DFT results

scottyite (BaCu2Si2O7) was studied in r²SCAN, where its vib. free energy (50 K) equals 79 meV per atom, its vib. free energy (100 K) equals 77 meV per atom, its vib. free energy (200 K) equals 68 meV per atom, its vib. free energy (298 K) equals 52 meV per atom, its vib. free energy (600 K) equals -31 meV per atom and its vib. free energy (1000 K) equals -195 meV per atom.
Within r²SCAN, the rubidium copper gallium fluoride RbCuGaF6 (space group C2, No. 5) is found to have a vib. free energy (50 K) of 47 meV per atom, a vib. free energy (100 K) of 44 meV per atom, a vib. free energy (200 K) of 29 meV per atom, a vib. free energy (298 K) of 4 meV per atom, a vib. free energy (600 K) of -110 meV per atom and a vib. free energy (1000 K) of -319 meV per atom.
Within r2SCAN+U, cubic perovskite TlCoF3 is found to have a vib. free energy (50 K) of 35 meV per atom, a vib. free energy (100 K) of 31 meV per atom, a vib. free energy (200 K) of 12 meV per atom, a vib. free energy (298 K) of -17 meV per atom, a vib. free energy (600 K) of -148 meV per atom and a vib. free energy (1000 K) of -381 meV per atom.
Heusler Co2HfSn (space group Fm-3m) was studied in r²SCAN, where its vib. free energy (50 K) equals 31 meV per atom, its vib. free energy (100 K) equals 28 meV per atom, its vib. free energy (200 K) equals 10 meV per atom, its vib. free energy (298 K) equals -18 meV per atom, its vib. free energy (600 K) equals -149 meV per atom and its vib. free energy (1000 K) equals -382 meV per atom.
the rubidium lutetium sulfide RbLuS2 (space group R-3m, No. 166) was studied in r2SCAN+rVV10, where its vib. free energy (50 K) equals 30 meV per atom, its vib. free energy (100 K) equals 25 meV per atom, its vib. free energy (200 K) equals 4 meV per atom, its vib. free energy (298 K) equals -27 meV per atom, its vib. free energy (600 K) equals -167 meV per atom and its vib. free energy (1000 K) equals -412 meV per atom.
Within r²SCAN, the gadolinium indium oxide Gd3InO6 (space group Cmc2_1, No. 36) is found to have a vib. free energy (50 K) of 54 meV per atom, a vib. free energy (100 K) of 52 meV per atom, a vib. free energy (200 K) of 40 meV per atom, a vib. free energy (298 K) of 20 meV per atom, a vib. free energy (600 K) of -80 meV per atom and a vib. free energy (1000 K) of -270 meV per atom.
Within r2SCAN+U, GaMoO4 (space group I41md) is found to have a vib. free energy (50 K) of 73 meV per atom, a vib. free energy (100 K) of 72 meV per atom, a vib. free energy (200 K) of 65 meV per atom, a vib. free energy (298 K) of 52 meV per atom, a vib. free energy (600 K) of -25 meV per atom and a vib. free energy (1000 K) of -181 meV per atom.
Within r²SCAN, DyCuOSe (space group P4/nmm) is found to have a vib. free energy (50 K) of 37 meV per atom, a vib. free energy (100 K) of 32 meV per atom, a vib. free energy (200 K) of 12 meV per atom, a vib. free energy (298 K) of -18 meV per atom, a vib. free energy (600 K) of -152 meV per atom and a vib. free energy (1000 K) of -388 meV per atom.